DFT results

GaAlSe2 (R3m, #160); optB88-vdW; density ρ: 4.18 g cm⁻³
Tl2BiF5 (P2_1/m, #11); r2SCAN; density ρ: 7.87 g cm⁻³; formation energy ΔEcp relative to the most competing phases: 20 meV atom⁻¹; cohesive energy of the solid: 3.60 eV per atom
EuAuP (P6_3/mmc, #194); r2SCAN; density ρ: 9.55 g cm⁻³; cohesive energy of the solid: 4.06 eV per atom; total density of states (TDOS) at EF: 0.23 per eV per atom
YInTe2 (R-3m, #166); r²SCAN+rVV10; density ρ: 5.73 g cm⁻³; cohesive energy of the solid: 4.14 eV per atom; total density of states (TDOS) at EF: 0.016 per eV per atom
GdBiI6 (R-3); r²SCAN+rVV10; density ρ: 5.08 g cm⁻³; formation energy ΔEcp relative to the most competing phases: 64 meV atom⁻¹; cohesive energy of the solid: 2.93 eV per atom
Li2NiH6 (Fm-3m, #225); r2SCAN; density ρ: 2.02 g cm⁻³; formation energy ΔEcp relative to the most competing phases: 6 meV atom⁻¹; cohesive energy of the solid: 2.68 eV per atom
NiVF8 (P2/c, #13); r²SCAN+U; density ρ: 3.47 g cm⁻³; formation energy ΔEcp relative to the most competing phases: 29 meV atom⁻¹
hafnium dioxide (HfO2) (P4_2/nmc, #137); r2SCAN; density ρ: 10.58 g cm⁻³; formation energy ΔEcp relative to the most competing phases: 49 meV atom⁻¹; cohesive energy of the solid: 7.80 eV per atom [observed: HfO2 (phase not stated): density 10.108 g/cm³ (X-ray diffraction), cohesive energy 7.815 eV per atom (heats of formation)]